At the band alignment (HSE06, as a correction to r2SCAN+rVV10) level, the (0001) face of trigonal molybdenum sulfoselenide (MoSeS) in P-3m1 (remark: edges about 0.8 eV deeper on a face of like energy) shows a margin for making hydrogen at pH 7 by HSE06 of 0.34 eV, a margin for making oxygen at pH 7 by HSE06 of -0.56 eV and a limiting margin for splitting neutral water by HSE06 at the most stable face of -0.56 eV.